ordered GaP0.625As0.375 (Pm, #6)
functional: SevenNet-l3i5 (machine-learned potential)
unit-cell volume (16 atoms): 349.2 Å³
volume per atom: 21.83 Å³

NbGaO4 (Pnc2, #30)
functional: SevenNet-l3i5 (machine-learned potential)
unit cell volume: 133.5 Å³
number of formula units Z: 2

RbNaZnS2 (C2/c)
functional: r2SCAN
cell volume V (20 atoms): 506.2 Å³

InAg (P3m1, #156)
functional: r2SCAN
cell volume (4 atoms): 84.28 Å³
volume per atom: 21.07 Å³

GeSi7 (I-42m, #121)
functional: GFN1-xTB (tight binding)
volume of the unit cell: 356.6 Å³
number of formula units Z: 2
volume per atom: 22.29 Å³

In5P2As3 (I-4m2, #119)
functional: PET-OMAD-S (machine-learned potential)
unit cell volume: 541.6 Å³
number of formula units Z: 2

Rb3K2AgSb2 (R-3m)
functional: PBEsol
unit cell volume (hexagonal axes): 916.3 Å³
number of atoms in the cell: 24
volume per atom: 38.18 Å³

ordered Zr0.25Hf0.75Si0.5Ge0.5 (Pm, #6)
functional: r2SCAN
unit cell volume: 141.0 Å³
number of atoms in the cell: 8
volume per atom: 17.63 Å³

SnCuTi (P63mc, #186)
functional: r2SCAN
cell volume V: 100.7 Å³
number of formula units Z: 2

Tc2Ba3NaO9 (P-3m1, #164)
functional: r2SCAN
unit cell volume: 206.2 Å³
number of formula units Z: 1

In2MgSe2S2 (P1, #1)
functional: PBEsol
unit-cell volume (Z = 1): 184.3 Å³

ZnAu2Pd (I-4m2, #119)
functional: HSE06
unit cell volume (8 atoms): 128.1 Å³

rocksalt TaC
functional: PBE
unit cell volume: 89.84 Å³
number of formula units Z: 4
volume per atom: 11.23 Å³

BiYbO4 (P2/c, #13)
functional: r2SCAN
unit cell volume: 152.3 Å³
number of atoms in the cell: 12
volume per atom: 12.69 Å³

RhV (Cmmm, #65)
functional: vdW-DF2
unit-cell volume (8 atoms): 116.7 Å³
volume per atom: 14.59 Å³

NbLaRa2O6 (C2/m, #12)
functional: r2SCAN
volume of the unit cell: 335.2 Å³
number of formula units Z: 2